formula	space group	functional	ΔEf [eV per atom]
Ca4Zn4SiGe3	Imm2	PET-OMat-S (machine-learned potential)	-0.51